Computed values

compound, symmetry, theory, remark, result
ScInGaN3 (scandium indium gallium nitride), "P3m1, No. 156", TM, -, cell volume 67.22 Å³; number of formula units Z 1
B1 barium sulfide, -, r2SCAN+D3(BJ), -, unit cell volume (8 atoms) 261.1 Å³
Ta3Ti2C5 (tantalum titanium carbide), "C2/m, No. 12", PBE, -, volume of the unit cell (Z = 2) 216.8 Å³; volume per atom 10.84 Å³
Mn-Pt-Cu compound MnPt4Cu3, "Pmmm, No. 47", PBEsol, -, unit cell volume (8 atoms) 107.4 Å³; volume per atom 13.43 Å³
LiY2CuSe4 (lithium yttrium copper selenide), "R3m, No. 160", r2SCAN, -, "unit cell volume (hexagonal axes, Z = 3) 556.6 Å³; volume per atom 23.19 Å³"
KAg2VO4 (potassium silver vanadium oxide), "I-42m, No. 121", HSE06, -, unit cell volume 252.9 Å³; number of atoms in the cell 16; volume per atom 15.80 Å³
Cr3Ge (chromium germanide), "Fm-3m, No. 225", r2SCAN, doubtful, unit cell volume 211.7 Å³; number of formula units Z 4
In3Ga2P4As, Imm2, HSE06, -, unit cell volume 480.1 Å³; number of atoms in the cell 20; volume per atom 24.00 Å³
α-iron, -, r2SCAN, -, unit cell volume (2 atoms) 23.33 Å³
Pd-Sn compound Pd2Sn, "Cmc21, No. 36", MACE-MPA-0 (machine-learned potential), -, cell volume V (24 atoms) 427.0 Å³
Al2In3Ga3N8, P3m1, Hartree-Fock, -, unit cell volume 202.5 Å³; number of formula units Z 1
C13H8I2O, "Ccc2, No. 37", r2SCAN+rVV10, -, cell volume (Z = 4) 1187 Å³
Sb3Se2, R-3m, LDA, -, "volume of the conventional unit cell (hexagonal axes, 15 atoms) 394.3 Å³; volume per atom 26.29 Å³"
Tl3VSe4 (thallium vanadium selenide), "I-43m, No. 217", PBE, -, volume of the conventional unit cell 494.1 Å³; number of formula units Z 2
ordered Al0.25Ga0.75P0.125As0.875, "Cm, No. 8", revPBE, -, cell volume V (32 atoms) 767.4 Å³
Mg4Zn3O7 (magnesium zinc oxide), "R3m, No. 160", PBE, -, conventional cell volume (hexagonal axes) 413.7 Å³; number of formula units Z 3
Ba3HfSn2O9 (barium hafnium tin oxide), "P-3m1, No. 164", r2SCAN, -, unit-cell volume (15 atoms) 213.7 Å³
AlWO4 (aluminum tungsten oxide), "C2/m, No. 12", PBE, -, conventional cell volume (Z = 4) 244.1 Å³
NiSi2 (nickel disilicide), "Pnnm, No. 58", PBEsol, -, cell volume 79.73 Å³; number of formula units Z 2; volume per atom 13.29 Å³
Ti2Nb2CrN5 (titanium niobium chromium nitride), "R3m, No. 160", r2SCAN, -, volume of the conventional unit cell (hexagonal axes) 593.1 Å³; number of formula units Z 6; volume per atom 9.885 Å³
LiAgO2 (lithium silver oxide), "P42/mmc, No. 131", r2SCAN, -, volume of the unit cell (Z = 2) 92.88 Å³
Al2S5SeZn3, "P1, No. 1", HSE06, -, volume of the conventional unit cell (Z = 1) 239.1 Å³
Mn4Zn3GaGe4 (manganese zinc gallium germanide), "Amm2, No. 38", r2SCAN, -, cell volume V (Z = 2) 357.2 Å³
La-Os compound LaOs2, "P63/mmc, No. 194", PBEsol, -, volume of the conventional unit cell 223.9 Å³; number of atoms in the cell 12